Simulation summary

When CrHfTaO$_{6}$ (space group P4$_{2}$nm, tetragonal) (600 K) is calculated with r2SCAN+U, the cubic-to-harmonic force ratio in percent at classical thermal displacements is 19, the four-phonon scattering as a percentage of all scattering of heat-carrying phonons is 12 and the 100 × κ$_{C}$/(κ$_{P}$ + κ$_{C}$) is 13.
When IrSb$_{3}$S$_{6}$ (space group P2$_{1}$/m, monoclinic) is calculated with r2SCAN+rVV10, the electron effective mass along b is 0.53 m_e, the electron mass 5° off the a-axis is 0.63 m_e and the conduction-band effective mass at 5° from the normal to the (001) plane is 1.2 m_e.
When Ba$_{2}$La$_{2}$Sb$_{2}$O (space group I4/mmm, tetragonal) is calculated with r2SCAN+rVV10, the calculated band gap with SOC is 0.00 eV.
When Ca$_{2}$MgSn$_{8}$ (space group P4/mmm, tetragonal) is calculated with DFT (r2SCAN), the magnitude of the Mg quadrupole coupling constant is 0.866 MHz and the highest nuclear quadrupole resonance frequency of magnesium is 0.260 MHz.
We ran DFT (r2SCAN) on Y$_{2}$RhZn (space group Amm2, orthorhombic) and found that its electric field gradient V$_{zz}$ at Rh is 4.86 ×10²¹ V/m², its Rh quadrupolar asymmetry parameter η$_{Q}$ is 0.80, its electric field gradient V$_{zz}$ at Zn is 4.46 ×10²¹ V/m², its Zn quadrupolar asymmetry parameter η$_{Q}$ is 0.75, its magnitude of the Zn quadrupole coupling constant is 13.2 MHz and its highest nuclear quadrupole resonance frequency of zinc is 3.62 MHz.
We ran HSE06 + SOC on CB electrons in PtCr$_{2}$O$_{8}$ (space group C2/m, monoclinic) and found that its (S²σ/τ)_max at room temperature is 12 ×10¹⁰ W/(m K² s), its (S²σ/τ)_max at T = 600 K is 29 ×10¹⁰ W/(m K² s) and its (S²σ/τ)_max at T = 900 K is 37 ×10¹⁰ W/(m K² s).
We ran r2SCAN with HSE06 band edges on the Ce$_{\mathrm{C}}$ defect in cubic diamond (carbon) and found that its (2+/+) CTL above the VBM is 0.80 eV, its (2+/+) CTL below the CBM is 4.51 eV, its (+/0) CTL above the VBM is 1.57 eV, its donor ionization energy (+/0) is 3.73 eV, its acceptor ionization energy (0/-) is 4.79 eV and its (0/-) CTL below the CBM is 0.51 eV.
We ran DFT (r2SCAN) on Sr$_{3}$Al (space group Pnma, orthorhombic) and found that its volume magnetization μ$_{0M}$ is 0.065 T and its DOS spin polarization at E$_{F}$ is 84 %.
We ran r2SCAN + SOC on cubic BaCl2 (space group Fm-3m) and found that its SOC-induced valence-band spin splitting is 0.00 meV, its valence-band spin-splitting strength α$_{v}$ is 0.00 eV Å, its energy separation of the spin-split conduction bands is 0.00 meV and its conduction-band spin-splitting constant α is 0.00 eV Å.
When electrons in Sr2In2O5 (space group C2/m) is calculated with HSE06 + SOC, the (S²σ/τ)_max at room temperature is 2.2 ×10¹⁰ W/(m K² s), the (S²σ/τ)_max at T = 600 K is 6.2 ×10¹⁰ W/(m K² s) and the (S²σ/τ)_max at T = 900 K is 11 ×10¹⁰ W/(m K² s).
We ran DFT (r2SCAN) on Au substituting for Pd in MgSc4PdCu2 (space group R-3m) (1 in 4) and found that its energy of substitution is 0.0 eV.
When AgAu$_{7}$ (space group Fm$\bar{3}$m, cubic) is calculated with DFT (r2SCAN), the shear modulus μ is 21.4 GPa, the Young's modulus is 61.2 GPa, the Poisson ratio (ν) is 0.43, the theoretical density is 17.6 g/cm^3, the B is 148 GPa and the universal anisotropy factor A$_{U}$ is 1.3.
When AuGeSi (space group Pmm2, orthorhombic) is calculated with DFT (r2SCAN), the interband ε$_{2}$ at 0.5 eV is 4.6, the interband ε$_{2}$ at 0.75 eV is 9.9, the interband ε$_{2}$ at 1 eV is 8.3, the interband ε$_{2}$ at 1.25 eV is 12, the interband ε$_{2}$ at 1.5 eV is 18 and the interband ε$_{2}$ at 2 eV is 10.
We ran DFT (r2SCAN) on LaRh$_{2}$IrAl$_{4}$ (space group R$\bar{3}$m, rhombohedral) and found that its free-carrier plasma frequency is 4.02 eV, its square root of the mean-square Fermi velocity is 5.59 ×10⁵ m/s, its product of resistivity and mean free path is 18.6 ×10⁻¹⁶ Ω m², its lowest Drude plasma frequency is 1.97 eV, its largest principal plasma frequency is 4.73 eV and its resistivity scaling figure of merit ρλ for the best axis is 13.7 ×10⁻¹⁶ Ω m².
We ran DFT (r2SCAN) on Li$_{2}$Ag$_{7}$Ga$_{3}$ (space group I4/mmm, tetragonal) and found that its theoretical density is 8.43 g/cm^3, its energy relative to the most stable decomposition products is 19 meV atom⁻¹, its cohesion energy is 2.77 eV/atom and its density of states at the Fermi level is 0.28 per eV per atom.
We ran DFT (r2SCAN) on a (1 0 $\bar{1}$)-oriented surface of PbIn$_{16}$Se$_{7}$S$_{16}$ (space group C2, monoclinic) and found that its surface ionization potential is 5.7 eV.
We ran Boltzmann equation in the hybrid HSE06 on La$_{4}$Sn$_{3}$ (space group I$\bar{4}$3d, cubic) (remark: without scattering by electrons; metallic, and in good metals electrons carry most of the heat; the lattice part leaves out scattering by electrons, so may be too high) and found that its lattice thermal conductivity anisotropy ratio κ$_{max}$/κ$_{min}$ at room temperature (BTE, HSE06) is 1.00, its smallest principal value of the HSE06 BTE lattice thermal conductivity tensor at room temperature is 2.06 W m-1 K-1 and its average lattice thermal conductivity at room temperature from the Boltzmann transport equation (HSE06) is 2.06 W m-1 K-1.
We ran r2SCAN+rVV10 on Ba$_{3}$Sb$_{2}$F (space group Cmcm, orthorhombic) and found that its wavelength of the reflectance dip is 730 nm and its dip reflectance is 21 %.
We ran DFT (r2SCAN) on BaPt$_{3}$Al$_{5}$ (space group Cmcm, orthorhombic) and found that its bulk modulus K is 109 GPa.
When FePt2 (space group Immm) is calculated with EAM (force field) (remark: doubtful: it relaxed to a cell whose proportions differ from the given one's by over 8%), the min. optical phonon freq. at Γ (imag. as negative) is 88.20 cm⁻¹.
When Na$_{3}$AuSe$_{2}$ (space group R$\bar{3}$c, rhombohedral) is calculated with G0W0+BSE, the electron–hole binding energy of the lowest direct excitonic state is 0.717 eV and the refractive index n at 589 nm with electron-hole interaction is 2.262.
We ran DFT (r2SCAN) on Mn$_{3}$Fe$_{2}$ (space group R$\bar{3}$m, rhombohedral) and found that its absorption cross section per unit volume of a small sphere in water from 400 to 700 nm is 18 μm²/μm³ and its absorption cross section per unit volume of a small sphere in water from 700 to 1350 nm is 4.9 μm²/μm³.
When the neutral Se$_{\mathrm{i}}$ defect in Y$_{3}$CuSiSe$_{7}$ (space group P6$_{3}$, hexagonal) (24-atom supercell, referenced to the pure elements) is calculated with DFT-PBEsol, the formation energy is 1.9 eV.
When Mg$_{2}$Sn$_{4}$Se$_{5}$Te (space group P3m1, trigonal) is calculated with DFT (r2SCAN), the E$_{f}$ is -0.7 eV/atom.
When a (0 0 1)-oriented surface of Ba$_{2}$SrTeO$_{6}$ (space group C2/m, monoclinic) (outermost layer a half layer of Sr, subsurface O, from the bulk band edges) is calculated with DFT (r2SCAN), the conduction band minimum below the vacuum level is -1.0 eV.
We ran DFT (r2SCAN) on Na$_{4}$Sc$_{3}$PaSe$_{8}$ (space group R$\bar{3}$m, rhombohedral) and found that its calculated band gap E$_{g}$ is 0.0 eV.
We ran DFT (r2SCAN) on W$_{2}$MoSi$_{6}$ (space group Fmmm, orthorhombic) and found that its dimensionless electron–phonon coupling λ$_{el}$-ph is 0.085 and its electronic MFP λ$_{e}$ (T = 300 K) is 45.65 nm.
We ran r2SCAN with HSE06 band edges on a film of AlMg on HfO$_{2}$ (remark: a learned potential made the glass; doubtful) and found that its Schottky barrier to the valence band is 4.437 eV.
We ran DFT (r2SCAN) on the (121) surface of CdBeSi2N4 (space group I-4) (remark: may be polar) and found that its specific surface energy is 2.2 J/m^2.
We ran r2SCAN+rVV10 on a (1 0 $\bar{3}$)-oriented surface of SbAs$_{3}$Te$_{6}$ (space group P2$_{1}$/m, monoclinic) and found that its specific surface energy is 0.2 J/m^2.
We ran DFT (r2SCAN) on CaPt2Zn3 (space group P6/mmm) and found that its closest Pt–Zn contact distance is 2.55 Å and its closest Ca–Pt contact distance is 3.01 Å.
We ran hybrid DFT (HSE06) on YSeF (space group P63mc) (on the lattice of BiSeF) and found that its calculated lowest direct bandgap is 3.900 eV.